We ran HSE06 on SnTaGe2 (Pmc21) and found that its unit-cell volume (Z = 2) is 176.0 Å³.